First-principles data

Formula, Symmetry, System, Method, Result
Mg4Pt15Al, "P4/mmm, tetragonal", -, r²SCAN, unscreened plasma energy of free electrons 5.37 eV; least unscreened plasma energy over polarisations 4.68 eV; lowest plasmon 20.29 eV; plasmonic quality −ε1/ε2 at 633 nm 0.12; sunlight absorbed by an opaque piece 32 %; daylight through a 10 nm film 14 %
Zn4S3Se, "P-4m2, tetragonal", at 16 GPa, r²SCAN, lowest optical phonon at the zone centre (negative if imaginary) 50.35 cm⁻¹; mean electronic relative permittivity 5.744; long-wavelength refractive index (mean over directions) 2.397; birefringence (extraordinary less ordinary index) -0.003